Calculated properties

crystal & space group & theory & result \\
\hline
Sr$_{3}$BiAs & No. 14 & r2SCAN shifted to the HSE06 gap + spin-orbit coupling & n(0) 3.10; ion-clamped dielectric constant 9.60; 589 nm refractive index 3.36; birefringence in the long-wavelength limit 0.052; refractive-index anisotropy at 589 nm 0.526; E$_{onset}$ (direct absorption, α = 1/μm) 1.02 eV \\
PdS$_{2}$O$_{5}$ & No. 63 & r2SCAN+rVV10 shifted to the HSE06 gap & n(0) 1.96; ion-clamped dielectric constant 3.84; 589 nm refractive index 2.02; birefringence in the long-wavelength limit 0.111; refractive-index anisotropy at 589 nm 0.138; E$_{onset}$ (direct absorption, α = 1/μm) 3.94 eV \\
C$_{9}$H$_{12}$N$_{8}$ & No. 2 & r2SCAN+rVV10 shifted to the HSE06 gap & n(0) 1.79; ion-clamped dielectric constant 3.19; 589 nm refractive index 1.83; birefringence in the long-wavelength limit 0.416; refractive-index anisotropy at 589 nm 0.461; Abbe number (ν$_{d}$) 23 \\
IrTe$_{2}$Cl & No. 160 & r2SCAN+rVV10 shifted to the HSE06 gap & n(0) 3.24; ion-clamped dielectric constant 10.5; 589 nm refractive index 4.61; birefringence in the long-wavelength limit 0.389; refractive-index anisotropy at 589 nm 1.029; E$_{onset}$ (direct absorption, α = 1/μm) 1.73 eV \\